crystal & space group & method & result \\
\hline
K4U3NbO12 & Im-3m & r2SCAN+U & E_hull 22 meV atom⁻¹; density 6.33 g/cm^3 \\
CoClF2 & P-1 & r2SCAN+U+rVV10 & E_hull 83 meV atom⁻¹; density 3.39 g/cm^3 \\
CaMg2FeH8 & P-3m1 & r2SCAN meta-GGA & E_hull 6 meV atom⁻¹; E_coh per atom 2.82 eV per atom; density 2.42 g/cm^3 \\
Ac2FePuO8 & P-1 & r2SCAN+U & E_hull 132 meV atom⁻¹; density 8.01 g/cm^3; SOC-corrected formation energy -2.864 eV per atom \\
NaNpSn2I8 & P2/m & r2SCAN+U & E_hull 34 meV atom⁻¹; density 4.84 g/cm^3 \\
YP3O9 & C2221 & r2SCAN meta-GGA & E_hull 11 meV atom⁻¹; E_coh per atom 5.79 eV per atom; density 3.29 g/cm^3 \\
C2H6N4S & P-1 & r2SCAN+rVV10 & E_hull 41 meV atom⁻¹; E_coh per atom 4.19 eV per atom; density 1.46 g/cm^3 \\
ZrH2S & R3m & r2SCAN meta-GGA & E_hull 0.0 meV atom⁻¹; E_coh per atom 4.36 eV per atom; density 4.59 g/cm^3 \\